{"compound": "CeNI", "space_group": "No. 129", "method": "rVV10", "remark": "doubtful", "electron band mass [mₑ]": 7.66}
{"compound": "BaLaCuTeSe2", "space_group": "No. 63", "method": "r²SCAN+rVV10", "V_zz at the Ba nucleus [×10²¹ V/m²]": -4.92, "η_Q(Ba)": 0.54, "unsigned quadrupole coupling constant (QCC) of Ba [MHz]": 28.1, "frequency of the uppermost Ba NQR line [MHz]": 14.7, "V_zz at the La nucleus [×10²¹ V/m²]": 3.74, "η_Q(La)": 0.77}
{"compound": "TaNbFe", "space_group": "Fmmm", "method": "hybrid DFT (HSE06)", "heat of formation [eV atom⁻¹]": 0.4}
{"compound": "SrGeOSe2(103) surface", "space_group": "No. 19", "system": "terminated by SrO (out of SrO2Se), with Se, Se, OSe (out of SrO2Se) and GeSe beneath", "method": "DFT (r2SCAN)", "Sr surface-atom displacement along the outward normal, referenced to the slab center [Å]": -0.38, "O surface-atom displacement along the outward normal, referenced to the slab center [Å]": 0.00}
{"compound": "Ca(OH)F", "space_group": "No. 31", "method": "r²SCAN with spin–orbit coupling", "r2SCAN+SOC band gap [eV]": 5.76}
{"compound": "Ba2LaWO6", "space_group": "P21/c", "method": "r²SCAN+U", "formation energy relative to the convex hull [meV atom⁻¹]": 32, "crystallographic density D_x [g/cm3]": 7.17}
{"compound": "Co2Pt5Cu", "space_group": "No. 139", "method": "DFT (r2SCAN)", "crystallographic density D_x [g/cm3]": 17.26, "signed distance to the hull of all other phases (positive above) [meV atom⁻¹]": 20, "energy of cohesion [eV atom⁻¹]": 5.36, "N(E_F) [per eV per atom]": 0.87}
{"compound": "Ba2AmRuO6", "space_group": "No. 225", "method": "DFT (r2SCAN)", "magnitude of the Am spin magnetic moment with spin-orbit coupling [μB]": 4.59, "magnitude of the Ru spin magnetic moment with spin-orbit coupling [μB]": 1.26, "net spin magnetic moment including spin–orbit interaction [μB per formula unit]": 2.85}
{"compound": "ordered Ga0.6Al0.4P0.4Sb0.6", "space_group": "No. 8", "method": "OFR2", "theoretical E_g [eV]": 0.7}
{"compound": "Fe3Pd", "space_group": "Immm", "method": "DFT-PBEsol", "crystallographic density D_x [g/cm3]": 9.228, "average nearest-neighbour interatomic distance [Å]": 2.465, "cell parameter a [Å]": 2.964, "length of lattice vector b [Å]": 4.100, "lattice parameter c [Å]": 8.114, "avg. NN distance at the Fe site (12 neighbors) [Å]": 2.643}
{"compound": "GaV2Te4", "space_group": "No. 12", "method": "r²SCAN+rVV10", "V_zz at the Ga nucleus [×10²¹ V/m²]": 1.23, "η_Q(Ga)": 0.20, "unsigned quadrupole coupling constant (QCC) of Ga [MHz]": 5.11, "frequency of the uppermost Ga NQR line [MHz]": 2.57, "V_zz at the V nucleus [×10²¹ V/m²]": -1.93, "η_Q(V)": 0.99}
{"compound": "monoclinic HfO2", "space_group": "No. 14", "system": "Sr(Hf)-Ti(Hf)", "method": "hybrid DFT (HSE06)", "remark": "the host may rearrange around Sr_Hf–Ti_Hf(0); the host may rearrange around Sr_Hf(0)", "association energy (positive = bound) for neutral pair from neutral constituents [eV]": 0.85}
{"compound": "CoPd3Ge2", "space_group": "No. 189", "system": "double counting: fixed, bands: pbesol, kelvin: 600", "method": "PBEsol+DMFT at 600 K with a fixed double counting, paramagnetic", "charge gap of the paramagnetic DMFT solution [eV]": 0.0, "mass enhancement m*/m from DFT+DMFT": 1.89, "electronic specific heat coefficient γ per formula unit from dynamical mean-field theory [mJ/(mol K²)]": 25.2, "largest long-lived local moment of the paramagnet along a single axis from dynamical mean-field theory [μB]": 0.71, "maximum DMFT instantaneous local moment √⟨m_z²⟩ [μB]": 1.51}
{"compound": "H4Pb2CuO4I2", "space_group": "No. 99", "method": "SevenNet-l3i5 (machine-learned potential)", "average volume per atom [Å^3/atom]": 18}
{"compound": "Sc4AuS2", "space_group": "No. 63", "method": "DFT (r2SCAN)", "ρλ along the worst axis [×10⁻¹⁶ Ω m²]": 57.8}
{"compound": "Pd2AuTe6", "space_group": "P-31m", "system": "-1.2% biaxial strain in the (0001) plane", "method": "PET-OMAD-S (machine-learned potential)", "strain-induced change in total energy [meV atom⁻¹]": 2.211, "mean in-plane stress σ_∥ (positive = tensile) [GPa]": -1.210}
{"compound": "HfCoIn", "space_group": "No. 63", "method": "DFT (r2SCAN)", "V_zz at the Hf nucleus [×10²¹ V/m²]": 18.5, "η_Q(Hf)": 0.82, "unsigned quadrupole coupling constant (QCC) of Hf [MHz]": 1506, "frequency of the uppermost Hf NQR line [MHz]": 299, "V_zz at the Co nucleus [×10²¹ V/m²]": 8.18, "η_Q(Co)": 0.23}
{"compound": "Fe3PtCo2", "space_group": "No. 65", "method": "PET-OMat-S (machine-learned potential)", "lowest optical phonon frequency at Γ (imaginary shown as negative) [cm⁻¹]": 121.6}
{"compound": "La4Y3Mg", "space_group": "No. 123", "method": "DFT (r2SCAN)", "heat of formation [eV atom⁻¹]": 0.0}
{"compound": "MgPd2", "space_group": "Pnma", "method": "DFT-PBEsol", "mean density of states in a window of roughly ±0.4 eV centred on E_F [states/eV per atom]": 0.396}
{"compound": "PtRhSe4", "space_group": "No. 10", "method": "r²SCAN+rVV10", "electronic density of states at the Fermi level N(E_F) [per eV per atom]": 0.25}
{"compound": "Hg2(H4TeO6)(H6TeO6)·2H2O", "space_group": "No. 2", "method": "hybrid DFT (HSE06)", "theoretical E_g [eV]": 4.3}
{"compound": "Ca2AgGa4Al3", "space_group": "P-4m2", "method": "DFT (r2SCAN)", "heat of formation [eV atom⁻¹]": -0.4}
{"compound": "MnAs2", "space_group": "No. 58", "method": "DFT (r2SCAN)", "average QTAIM atomic volume of Mn [Å3]": 11.5, "average QTAIM atomic volume of As [Å3]": 22.0}